Computed values

At the DFT-HSE06 level, SrPrVO4 (strontium praseodymium vanadium oxide) (I4mm) (remark: 4f moments left out) shows a magnetic moment per formula unit of 0.00 μB.
According to DFT-r2SCAN, Ti3Sn (Pm-3n) has a magnetic moment per formula unit of 3.54 μB.